Li₄Sm₃Ge₄ (space group Immm) / DFT (r2SCAN) / vib. entropy (50 K): 36 J/(mol K) / vib. entropy (100 K): 114 J/(mol K) / vib. entropy (200 K): 243 J/(mol K) / vib. entropy (298 K): 337 J/(mol K) / vib. entropy (600 K): 517 J/(mol K) / vib. entropy (1000 K): 654 J/(mol K)
LaHfSbO₆ (space group P3̄1c) / DFT (r2SCAN) / vib. entropy (50 K): 17.1 J/(mol K) / vib. entropy (100 K): 54.0 J/(mol K) / vib. entropy (200 K): 126.9 J/(mol K) / vib. entropy (298 K): 189.0 J/(mol K) / vib. entropy (600 K): 324.9 J/(mol K) / vib. entropy (1000 K): 433.8 J/(mol K)
Zr₂MoO₆ (space group P1̄) / r2SCAN+U / vib. entropy (50 K): 5.4 J/(mol K) / vib. entropy (100 K): 27.0 J/(mol K) / vib. entropy (200 K): 90.0 J/(mol K) / vib. entropy (298 K): 150.3 J/(mol K) / vib. entropy (600 K): 283.5 J/(mol K) / vib. entropy (1000 K): 392.4 J/(mol K)
CuIn5Se8 (space group P-42m) / r2SCAN+rVV10 / vib. entropy (50 K): 99 J/(mol K) / vib. entropy (100 K): 237 J/(mol K) / vib. entropy (200 K): 437 J/(mol K) / vib. entropy (298 K): 568 J/(mol K) / vib. entropy (600 K): 806 J/(mol K) / vib. entropy (1000 K): 984 J/(mol K)